First-principles data

| formula | space group | theory | result |
|---|---|---|---|
| IrLaPRhSn | P4/nmm | DFT (r2SCAN) | average Bader volume of La 21.0 Å3; average Bader volume of Rh 18.1 Å3; average Bader volume of Ir 23.2 Å3; average Bader volume of Sn 19.4 Å3; average Bader volume of P 16.4 Å3 |
| Ag<sub>3</sub>Cd<sub>2</sub>O<sub>6</sub>Pu | C2/m | r²SCAN+U | average Bader volume of Ag 22.6 Å3; average Bader volume of Cd 14.4 Å3; average Bader volume of Pu 14.8 Å3; average Bader volume of O 13.3 Å3 |
| Ca2EuSbBr3 | P4/mmm | r²SCAN+rVV10 | average Bader volume of Ca 15.0 Å3; average Bader volume of Eu 21.2 Å3; average Bader volume of Sb 50.8 Å3; average Bader volume of Br 42.2 Å3 |
| GaSc<sub>5</sub> | Cmmm | DFT (r2SCAN) | average Bader volume of Sc 19.0 Å3; average Bader volume of Ga 35.5 Å3 |
| K<sub>2</sub>MnS<sub>3</sub> | Cmcm | r²SCAN+rVV10 | average Bader volume of K 21.3 Å3; average Bader volume of Mn 10.3 Å3; average Bader volume of S 31.7 Å3 |
| AgClHgSe | Pbam | r²SCAN+rVV10 | average Bader volume of Ag 22.3 Å3; average Bader volume of Hg 24.6 Å3; average Bader volume of Se 26.3 Å3; average Bader volume of Cl 29.3 Å3 |
| AgB<sub>4</sub>FO<sub>6</sub> | C2 | DFT (r2SCAN) | average Bader volume of Ag 20.6 Å3; average Bader volume of B 1.4 Å3; average Bader volume of O 15.0 Å3; average Bader volume of F 16.2 Å3 |
| Co<sub>6</sub>CrTi<sub>5</sub> | Cmmm | DFT (r2SCAN) | average Bader volume of Ti 9.7 Å3; average Bader volume of Cr 12.0 Å3; average Bader volume of Co 16.1 Å3 |
| Ba2Pd3InGa4 | P-4m2 | DFT (r2SCAN) | average Bader volume of Ba 25.5 Å3; average Bader volume of Pd 24.1 Å3; average Bader volume of In 23.4 Å3; average Bader volume of Ga 19.0 Å3 |
| BiNa<sub>3</sub>O<sub>8</sub>V<sub>2</sub> | P2<sub>1</sub>/c | DFT (r2SCAN) | average Bader volume of Na 8.8 Å3; average Bader volume of Bi 17.6 Å3; average Bader volume of V 7.6 Å3; average Bader volume of O 17.1 Å3 |
| CaCl<sub>6</sub>KLa | P-31c | r²SCAN+rVV10 | average Bader volume of K 21.9 Å3; average Bader volume of Ca 13.1 Å3; average Bader volume of La 20.9 Å3; average Bader volume of Cl 37.3 Å3 |
| AgAlO2 | Pna21 | DFT (r2SCAN) | average Bader volume of Ag 18.5 Å3; average Bader volume of Al 3.5 Å3; average Bader volume of O 14.5 Å3 |